When Hf$_{3}$Zn$_{3}$N (hafnium zinc nitride) (Fd$\bar{3}$m, No. 227) is calculated with r2SCAN, the energy above hull is 0.0 meV/atom, the cohesive energy is 4.84 eV/atom, the states at Fermi level is 0.46 per eV per atom, the unenhanced Sommerfeld coefficient is 7.63 mJ/(mol K²), the density is 11.63 g/cm³ and the formation energy with spin-orbit coupling is -0.797 eV/atom.
When Mg4Pd5Sn4 (R3m) is calculated with r2SCAN, the energy above hull is 1 meV/atom, the cohesive energy is 3.70 eV/atom, the states at Fermi level is 0.40 per eV per atom, the unenhanced Sommerfeld coefficient is 12.2 mJ/(mol K²), the density is 7.21 g/cm³ and the formation energy with spin-orbit coupling is -0.593 eV/atom.
When SrNiCuSi (strontium nickel copper silicide) (R3m, No. 160) is calculated with r2SCAN, the energy above hull is 6 meV/atom, the cohesive energy is 4.16 eV/atom, the states at Fermi level is 0.41 per eV per atom, the unenhanced Sommerfeld coefficient is 3.88 mJ/(mol K²) and the density is 5.23 g/cm³.
When NbPt$_{12}$In$_{3}$ intermetallic (P4/mmm, No. 123) is calculated with r2SCAN, the energy above hull is 0.0 meV/atom, the cohesive energy is 5.65 eV/atom, the states at Fermi level is 0.53 per eV per atom, the unenhanced Sommerfeld coefficient is 20.2 mJ/(mol K²), the density is 17.97 g/cm³ and the formation energy with spin-orbit coupling is -0.508 eV/atom.